At the DFT (PBEsol) level, Hf₂Ir (space group No. 139) shows a minimum optical phonon frequency ω_min at the Γ point (imaginary modes negative) of 115.1 cm-1, a ρ_ph(300 K) in the ab plane of 29.18 micro-ohm cm, a ρ_c (phonon-limited, 300 K) of 26.19 micro-ohm cm and a mean free path l_e of conduction electrons at 300 K of 5.785 nm.
At the r²SCAN+U level, Nd₂Cu(SO₄)₂(TeO₃)₂ (space group No. 2) shows a maximum atomic-sphere spin moment excluding 4f moments of 0.72 μ_B.
According to DFT (r2SCAN), PtCu₅Au₄ (space group No. 123) has an ε_2 at 3 eV excluding the intraband (Drude) term of 8.0 and an ε_2 at 5 eV excluding the intraband (Drude) term of 4.9.
At the DFT (r2SCAN) level, RbScZr₂O₂N₂ (space group No. 186) shows an E_form of -2.39 eV per atom.
According to DFT (r2SCAN), LaCe2YS4 (space group P2/m) has a net spin moment of 0.00 μB/atom.
According to r²SCAN+rVV10, Ba₂ZnSnTe₅ (space group No. 36) has a zinc electric field gradient (V_zz) of 11.7 ×10²¹ V/m², an asymmetry parameter η of the Zn EFG tensor of 0.12, an absolute value of the nuclear quadrupole coupling constant of zinc of 34.5 MHz and a highest ν_NQR(Zn) of 10.3 MHz.
At the r²SCAN+rVV10 shifted to the HSE06 gap level, TbBiCl6 (space group C2) (remark: 4f levels left out) shows an optical absorption edge at 1 μm⁻¹ (direct transitions only) of 5.10 eV, a computed absorption edge offset above E_g of 0.03 eV, an optical absorption edge at 10 μm⁻¹ (direct transitions only) of 5.14 eV, a 589 nm absorption coefficient due to k-conserving transitions of 0.00 per μm and an ideal PCE at 0.5 μm absorber thickness (direct transitions only) of 0.0 %.
According to r²SCAN+rVV10, CuN₂F₂ (space group No. 12) has an average Cu Bader charge of 1.39 e, an average N Bader charge of 0.00 e and an average F Bader charge of -0.70 e.
According to DFT (r2SCAN), CuSnSb (space group F-43m) has a bulk modulus B of 70 GPa.
According to DFT (PBEsol), the neutral yttrium self-interstitial in Y₆UO₁₂ (space group No. 148) (38 atoms per supercell, pure elements as reference) has a ΔE_f of 0.89 eV.
According to DFT (r2SCAN), ordered GaP₀.₈Sb₀.₂ (space group No. 8) has an E_form of -0.43 eV per atom.
At the DFT (r2SCAN) level, Zr4ZnSi (space group P4/mcc) shows an ε_2 at 0.5 eV excluding the intraband (Drude) term of 70, an ε_2 at 0.75 eV excluding the intraband (Drude) term of 45, an ε_2 at 1 eV excluding the intraband (Drude) term of 38, an ε_2 at 1.25 eV excluding the intraband (Drude) term of 29, an ε_2 at 1.5 eV excluding the intraband (Drude) term of 26 and an ε_2 at 2 eV excluding the intraband (Drude) term of 19.
At the DFT (r2SCAN) level, BiPtSbO6 (space group P-31c) (at 600 K) shows a lattice component of thermal conductivity (κ_l) of 3.8 W/m-K, a κ_L (isotopically pure) of 3.9 W/m-K, a lattice thermal conductivity including grain-boundary scattering (100 nm grains) of 3.1 W/m-K, a lattice contribution to the thermal diffusivity of 1.3 mm²/s, a C_V per unit volume of 2.87 MJ/(m³ K) and an anharmonic phonon line width in % of frequency (heat-capacity-weighted average) of 2.2.
At the hybrid DFT (HSE06) level, Cu₂SnS₃ (dicopper tin trisulfide) (space group No. 44) (ε_biax = +1% in the (001) plane) (remark: doubtful) shows a computed lowest direct band-gap energy E_dir of 0.576 eV.
According to r²SCAN+U+rVV10, Mn₅SnCl₁₂ (space group No. 12) has an energy above the ground-state hull of 27 meV/atom, a theoretical density of 3.16 g/cm^3 and an E_form (SOC) of -1.524 eV per atom.
According to r²SCAN+rVV10, K₃YBi₂Se₆ (space group No. 12) has an average K Bader charge of 0.80 e, an average Y Bader charge of 1.98 e, an average Bi Bader charge of 1.20 e and an average Se Bader charge of -1.13 e.
At the DFT (r2SCAN) level, Zr₅TaSi₄ (space group No. 83) shows a real part of the dielectric constant at a wavelength of 633 nm of 2.8 and an imaginary part of the dielectric function at 633 nm of 19.
According to r²SCAN + spin-orbit coupling, conduction-band electrons in CaSnSeS (space group No. 25) (remark: The undoped crystal's own electrons and holes change the coefficient by 10 μV/K or more up to 10¹⁸ per cm³ at 300 K, up to 10¹⁹ at 600 K and up to 10¹⁹ at 900 K, and the second set's often at heavier doping and lower temperature too. Those values, of which some even have their sign reversed, hang on the gap, and on giving electrons and holes the same relaxation time. r2SCAN usually makes a gap too narrow. HSE06 gives these bands a gap of 0.13 eV) has a highest power factor normalised by the relaxation time at 300 K with a Seebeck coefficient of magnitude no less than 100 microvolts per K of 1.6 ×10¹⁰ W/(m K² s) and a highest power factor normalised by the relaxation time at 600 K with a Seebeck coefficient of magnitude no less than 100 microvolts per K of 12 ×10¹⁰ W/(m K² s).
According to r²SCAN+rVV10, NbPd₃(001) on top of NbBO₄(110) (remark: this method failed a lab check: work of separation) has a work of separation of 2.32 J/m2.
According to DFT (r2SCAN), CdMg3O4 (space group Pmm2) has an electron effective mass of 0.33 mₑ.
At the DFT (r2SCAN) level, KBeP₃O₉ (space group No. 19) shows a mean vibrational wavenumber of the K sublattice of 108 cm-1, a mean vibrational wavenumber of the Be sublattice of 667 cm-1, a mean vibrational wavenumber of the P sublattice of 645 cm-1 and a mean vibrational wavenumber of the O sublattice of 539 cm-1.
According to DFT (r2SCAN), the Mössbauer hyperfine parameters of 193Ir in Rh₂IrO₆ (space group No. 136) has an isomer shift (IS) at the Ir site relative to Ir metal of -0.27 mm/s.
According to hybrid DFT (HSE06), L12 TiAl3 (space group Pm-3m) has a D(E) averaged from about 0.2 eV below to about 0.2 eV above E_F of 0.455 states/eV per atom and a mean Fermi speed of 6.402 10⁵ m/s.
According to DFT (r2SCAN), MgNi (space group No. 194) has an E_form of -0.10 eV per atom.
At the DFT (r2SCAN) level, Ti₂S (space group No. 62) shows a Ti 3d contribution to N(E_F) in states per eV per Ti atom of 0.86 and a S 3p contribution to N(E_F) in states per eV per S atom of 0.041.
At the DFT (r2SCAN) level, TaCuAl2 (space group P4/mmm) shows a cell volume per atom of 14.7 Å³ per atom.
According to DFT (r2SCAN), BaTiS₃ (barium titanium sulfide) (space group No. 36) (remark: elastically unstable) has a C11 of 87.2 GPa, a C12 of 30.6 GPa, a C13 of 13.6 GPa, a C22 of 81.7 GPa, a C23 of 16.2 GPa and a C33 of 109 GPa.
According to DFT (r2SCAN), La3(SeO3)4F (space group P63mc) has an energy spacing of the two uppermost valence bands of 0.00 eV.
At the DFT (r2SCAN) level, Hf₂Co₅ZnB₂ (space group No. 127) shows a worst-axis ρ_0λ of 156 ×10⁻¹⁶ Ω m².
According to HSE06 + spin-orbit coupling, conduction-band electrons in Ag₂Te (silver(I) telluride) (space group No. 19) has a Seebeck coefficient α for a doping density of 1e+18/cm³ at 900 K of -16 μV/K, a Seebeck coefficient α for a doping density of 1e+19/cm³ at 900 K of -33 μV/K and a Seebeck coefficient α for a doping density of 1e+20/cm³ at 900 K of -64 μV/K.
According to hybrid DFT (HSE06), CuGaC₄N₄ (space group No. 215) (+1.5% strain along the [111] axis, no transverse cell relaxation) has a computed lowest direct band-gap energy E_dir of 4.752 eV.
According to r²SCAN shifted to the HSE06 gap, La₃NbO₄Se₂F₂ (space group No. 62) has a computed absorption edge offset above E_g of 0.55 eV, an optical absorption edge at 10 μm⁻¹ (direct transitions only) of 3.73 eV, a 589 nm absorption coefficient due to k-conserving transitions of 0.00 per μm and an ideal PCE at 0.5 μm absorber thickness (direct transitions only) of 3.3 %.